{"compound": "MnCo4Zn2", "space_group": "No. 65", "method": "r²SCAN", "color coordinate L*": 82, "a*": 0.00, "b*": 6, "CIELAB chroma C*": 6}
{"compound": "Hf2MoO6", "space_group": "P-1", "method": "r2SCAN+U and HSE06", "highest polar longitudinal optical phonon frequency [cm^-1]": 786}
{"compound": "LaTa3O9", "space_group": "No. 12", "system": "tantalum vacancy defect, 4i site at (0.42, 0, 0.26)", "method": "r2SCAN with HSE06 band edges", "remark": "further charges may be stable", "ε(3+/2+) − Ev [eV]": 0.99, "Ec − ε(3+/2+) [eV]": 2.80, "ε(2+/-) − Ev [eV]": 1.39, "Ec − ε(2+/-) [eV]": 2.41, "ε(-/5-) − Ev [eV]": 1.70, "Ec − ε(-/5-) [eV]": 2.09}
{"compound": "Ba2GeAs2", "space_group": "No. 14", "system": "(001) surface plane, terminated by Ge over Ba, from the bulk band edges", "method": "HSE06", "surface ionisation energy [eV]": 3.32}
{"compound": "Ti5Sb3", "space_group": "No. 62", "method": "r²SCAN", "Ti 3d partial density of states at the Fermi level per eV per Ti atom": 1.00, "Sb 5s partial density of states at the Fermi level per eV per Sb atom": 0.008, "Sb 5p partial density of states at the Fermi level per eV per Sb atom": 0.10}
{"compound": "Tl2HgCl2", "space_group": "No. 63", "method": "r2SCAN+rVV10", "chlorine 3p band centre (filled states only, valence band top at zero) [eV]": -3.02}
{"compound": "GaAl3N4", "space_group": "P3m1", "system": "+2.4% uniaxial strain along [0001], other dimensions held", "method": "GGA-PBEsol", "strain energy Es [meV atom⁻¹]": 6.928, "uniaxial stress σ (positive in tension) [GPa]": 8.764}
{"compound": "LaF3", "space_group": "No. 165", "method": "r²SCAN", "pressure derivative of the highest mode frequency [cm-1/GPa]": 5.3, "Grueneisen coefficient of the highest-lying vibrational mode": 1.38, "minimum of −∂ln ωi/∂ln V over modes with ωi ≥ 50 cm-1": 0.0, "elastic bulk modulus [GPa]": 113, "lab value": "bulk modulus = 100 GPa"}
{"compound": "SrFeN2", "space_group": "No. 64", "system": "biaxially strained by +2.25% in the (100) plane", "method": "PBEsol+DMFT", "highest long-lived on-site d-electron moment in the paramagnetic (PM) phase [μ_B]": 0.675, "largest instantaneous d-electron local moment [μ_B]": 1.984, "quasiparticle mass enhancement factor m*/mb": 1.689}
{"compound": "NaO2Cl", "space_group": "No. 15", "system": "-0.5% uniaxial strain parallel to [001]", "method": "GGA-PBEsol", "volume [Å³ per atom]": 15.0}
{"compound": "CsAlP2Se3S4", "space_group": "No. 5", "method": "r2SCAN+rVV10", "minimum P–S interatomic distance [Å]": 2.02, "minimum P–Se interatomic distance [Å]": 2.17, "minimum Al–S interatomic distance [Å]": 2.41, "minimum Cs–Se interatomic distance [Å]": 3.61}
{"compound": "Sr5Au2O8", "space_group": "I4/mmm", "method": "HSE06", "calculated energy gap [eV]": 2.98}
{"compound": "CoNi3Si4", "space_group": "No. 6", "method": "r²SCAN", "heat of formation [eV/atom]": -0.47}
{"compound": "La3Ge3Si", "space_group": "No. 44", "method": "r²SCAN", "density of states at the Fermi level [per eV per atom]": 0.50}
{"compound": "Co3ZnC", "space_group": "Pm-3m", "system": "neutral C vacancy, C-rich", "method": "r²SCAN", "E_form [eV]": -0.21}
{"compound": "ZnSnBr4", "space_group": "No. 15", "method": "r2SCAN+rVV10", "volume [Å³ per atom]": 31.7}